r²SCAN predicts that CuIrO3 (space group P21212) has a net moment of 0.00 μB/formula unit.
r²SCAN gives CuAgC (space group R3) a total magnetization per formula unit of 0.00 μB.
r²SCAN gives Nb3GaSi (space group Pmc21) a total magnetic moment of 0.00 μB/formula unit.
r²SCAN predicts that Lu3Ru (space group Pnma) has a total magnetization per formula unit of 0.00 μB.
PBEsol gives Pd7Ni (space group Fm-3m) a total spin moment per formula unit of 3.03 μB.
optB88-vdW predicts that pyrophanite (MnTiO3) (space group R-3) (remark: in its own antiferromagnetic order) has a total magnetic moment of 0.00 μB per formula unit.
r²SCAN predicts that Ti2Pd2Au2InAl (space group P-4m2) has a total spin moment of 0.54 μB/formula unit.
r²SCAN+rVV10 predicts that Cs2BaNb4Se12 (space group Cm) has a total magnetic moment of 0.00 μB/formula unit.
r²SCAN+rVV10 predicts that GeOsSe (space group Pmn21) has a magnetic moment per formula unit of 0.00 μB.
TM predicts that MoCo7 (space group P-6m2) (remark: another spin order may be lower) has a magnetic moment of 7.22 μB/formula unit.
r²SCAN gives YAlN2 (space group Pna21) a net magnetic moment of 0.00 μB per formula unit.
mBEEF gives Co7Ni2Cu (space group P3m1) (remark: another spin order may be lower) a net moment of 13.83 μB/formula unit.
HSE06 predicts that Li2AgF6 (space group P42/mnm) has a total spin moment of 0.00 μB per formula unit.
r²SCAN+rVV10 gives MgNiIn4 (space group P4/mmm) a magnetic moment per formula unit of 0.00 μB.
PBEsol predicts that NaPtP (space group P-6m2) has a total spin moment per formula unit of 0.00 μB.
r²SCAN predicts that Ba3ScInN4 (space group Pnna) has a net magnetic moment of 0.00 μB per formula unit.